Computed values

According to GAM, FrK2AgAu2Bi2 [#12] has a volume of the unit cell of 610.4 Å³ and a number of formula units Z of 2.
According to r²SCAN, LaThW2B8 [#38] has a volume of the unit cell of 275.2 Å³ and a number of atoms in the cell of 24.